At the PET-OMAD-S (machine-learned potential) level, cubic K2SiH6 (Fm-3m) shows a cell volume V of 451.5 Å³, a number of atoms in the cell of 36 and a volume per atom of 12.54 Å³.
According to PBE, Ga5AlAs6 (R3, no. 146) has a unit cell volume (hexagonal axes, Z = 3) of 851.9 Å³.